Calculated properties

[r2SCAN] CaAu3Al3 in P2_1/m: Fermi-level DOS projected onto Ca 3d orbitals (per eV per Ca atom) = 0.44, Fermi-level DOS projected onto Au 5d orbitals (per eV per Au atom) = 0.076, Fermi-level DOS projected onto Al 3p orbitals (per eV per Al atom) = 0.32
[r²SCAN+rVV10] Sr4InN in Cmcm: Fermi-level DOS projected onto Sr 4d orbitals (per eV per Sr atom) = 0.41, Fermi-level DOS projected onto In 5s orbitals (per eV per In atom) = 0.012, Fermi-level DOS projected onto In 5p orbitals (per eV per In atom) = 1.06, Fermi-level DOS projected onto N 2p orbitals (per eV per N atom) = 0.049
[r2SCAN] Hf3FeB7 in Cmcm: Fermi-level DOS projected onto Hf 5d orbitals (per eV per Hf atom) = 0.40, Fermi-level DOS projected onto Fe 3d orbitals (per eV per Fe atom) = 1.08, Fermi-level DOS projected onto B 2p orbitals (per eV per B atom) = 0.090
[r2SCAN] Ti2Ta3W in P-1: Fermi-level DOS projected onto Ti 3d orbitals (per eV per Ti atom) = 1.30, Fermi-level DOS projected onto Ta 5d orbitals (per eV per Ta atom) = 0.89, Fermi-level DOS projected onto W 5d orbitals (per eV per W atom) = 0.45